When Sc6AlGaSi4 [C2/m] (-0.8% biaxial strain in the (001) plane) is calculated with vdW-DF2, the atomic volume is 19.3 A^3/atom.
When CuNiSi<sub>2</sub>Zr [#119] (uniaxial strain ∥ [100]: -1.2%) is calculated with SevenNet-l3i5 (machine-learned potential), the atomic volume is 14.1 A^3/atom.